First-principles data

Compound	Space group	Functional	Unit-cell volume [Å³]	Number of atoms in the cell	Volume per atom [Å³]
As₃Cd₂PSn₂	C2	SOGGA	431.1	16	26.94